DFT results

With r2SCAN, we obtain for Co7Ge in Pmm2, no. 25 a convex hull distance ΔE_hull of 54 meV/atom, an atomization energy per atom of 4.59 eV/atom, a N(EF) of 0.66 per eV per atom, a bare Sommerfeld coefficient of 12.56 mJ/(mol K²) and a calculated density of 9.15 g cm⁻³. With r2SCAN, we obtain for SrLaCu2As2 in P-3m1, no. 164 a convex hull distance ΔE_hull of 78 meV/atom, an atomization energy per atom of 4.22 eV/atom, a N(EF) of 0.37 per eV per atom, a bare Sommerfeld coefficient of 5.28 mJ/(mol K²) and a calculated density of 6.36 g cm⁻³. With r2SCAN, we obtain for Sr2Ir4Sn3Bi in P-4m2, no. 115 a convex hull distance ΔE_hull of 95 meV/atom, an atomization energy per atom of 4.85 eV/atom, a N(EF) of 0.49 per eV per atom, a bare Sommerfeld coefficient of 11.6 mJ/(mol K²), a calculated density of 11.03 g cm⁻³ and a formation energy per atom including spin-orbit coupling of -0.402 eV/atom. Calculations on Cs3Mn2Br8 in R-3m, no. 166 with r2SCAN+U+rVV10 yield a convex hull distance ΔE_hull of 81 meV/atom, a N(EF) of 0.60 per eV per atom, a bare Sommerfeld coefficient of 18.5 mJ/(mol K²) and a calculated density of 3.95 g cm⁻³. Calculations on YRh2In in Fm-3m, no. 225 with r2SCAN yield a convex hull distance ΔE_hull of 0.0 meV/atom, an atomization energy per atom of 5.16 eV/atom, a N(EF) of 0.25 per eV per atom, a bare Sommerfeld coefficient of 2.36 mJ/(mol K²) and a calculated density of 9.47 g cm⁻³. Calculations on Zr2Ir12Si7 in P-3 with r2SCAN yield a convex hull distance ΔE_hull of 0.0 meV/atom, an atomization energy per atom of 7.01 eV/atom, a N(EF) of 0.14 per eV per atom, a bare Sommerfeld coefficient of 6.9 mJ/(mol K²), a calculated density of 14.49 g cm⁻³ and a formation energy per atom including spin-orbit coupling of -0.816 eV/atom. Calculations on Mg3ZrPt4 in P4/mmm, no. 123 with r2SCAN yield a convex hull distance ΔE_hull of 48 meV/atom, an atomization energy per atom of 5.13 eV/atom, a N(EF) of 0.33 per eV per atom, a bare Sommerfeld coefficient of 6.16 mJ/(mol K²), a calculated density of 12.15 g cm⁻³ and a formation energy per atom including spin-orbit coupling of -0.904 eV/atom. With r2SCAN, we obtain for Hf2TiGa in P4/mmm a convex hull distance ΔE_hull of 106 meV/atom, an atomization energy per atom of 5.33 eV/atom, a N(EF) of 0.74 per eV per atom, a bare Sommerfeld coefficient of 7.00 mJ/(mol K²), a calculated density of 10.6 g cm⁻³ and a formation energy per atom including spin-orbit coupling of -0.268 eV/atom. Calculations on Y4RuPt in C2/c, no. 15 with r2SCAN yield a convex hull distance ΔE_hull of 21 meV/atom, an atomization energy per atom of 5.39 eV/atom, a N(EF) of 0.97 per eV per atom, a bare Sommerfeld coefficient of 13.68 mJ/(mol K²), a calculated density of 7.04 g cm⁻³ and a formation energy per atom including spin-orbit coupling of -0.638 eV/atom. Calculations on YMnCo in Imma, no. 74 with r2SCAN yield a convex hull distance ΔE_hull of 76 meV/atom, an atomization energy per atom of 4.10 eV/atom, a N(EF) of 0.65 per eV per atom, a bare Sommerfeld coefficient of 4.62 mJ/(mol K²) and a calculated density of 6.58 g cm⁻³. With r2SCAN, we obtain for Ca2TiPt4Si3 in P-4m2, no. 115 a convex hull distance ΔE_hull of 48 meV/atom, an atomization energy per atom of 5.58 eV/atom, a N(EF) of 0.65 per eV per atom, a bare Sommerfeld coefficient of 15.3 mJ/(mol K²), a calculated density of 9.32 g cm⁻³ and a formation energy per atom including spin-orbit coupling of -1.018 eV/atom. With r2SCAN, we obtain for Nb2VFe in P4/mmm, no. 123 a convex hull distance ΔE_hull of 81 meV/atom, an atomization energy per atom of 5.53 eV/atom, a N(EF) of 0.76 per eV per atom, a bare Sommerfeld coefficient of 7.20 mJ/(mol K²) and a calculated density of 8.04 g cm⁻³.